Simulation summary

When delafossite CuScO2 [R-3m, no. 166] is calculated with DFT (r2SCAN), the specific heat at 300 K is 0.561 J/(g K).